Simulation summary

When InSn₂I₅ (I4/mcm, No. 140) is calculated with r2SCAN, the density-of-states mass of the holes is 2.51 mₑ, the holes' distance to the next band at their edge is 0.22 eV, the holes' least distance to the next band, among the states near their edge is 0.06 eV, the ratio of the heavier carrier's mean mass to the lighter one's is 2.78 and the mean mass of the heavier carrier is 0.89 mₑ.

When Ag₃RhNb₂S₆ (R-3m, No. 166) is calculated with r2SCAN, the density-of-states mass of the holes is 2.12 mₑ, the holes' distance to the next band at their edge is 0.00 eV, the holes' least distance to the next band, among the states near their edge is 0.00 eV, the contrast between the electrons' and the holes' directions is 11.9 and the mean mass of the heavier carrier is 0.64 mₑ.

When Tl₃ScCl₆ (Fm-3m, No. 225) is calculated with r2SCAN, the density-of-states mass of the holes is 1.737 mₑ, the holes' distance to the next band at their edge is 1.24 eV, the ratio of the heavier carrier's mean mass to the lighter one's is 1.47 and the mean mass of the heavier carrier is 1.09 mₑ.